deuterium in Ru-doped W (20 ppm Ru, 300 °C)
functional: GGA-PBE
trap binding energy: 0.293 eV